F-43m SiGe(110) on I-42d ZnSiAs2(110) was studied in r2SCAN+rVV10 with HSE06 band edges, where its VBO (film − the substrate) equals 0.540 eV and its CBO (film − the substrate) equals -0.146 eV.